First-principles data

Within DFT (PBEsol), Al2AsGaPSb in P1 is found to have a unit cell volume (Z = 2) of 285.0 Å³ and a volume per atom of 23.75 Å³.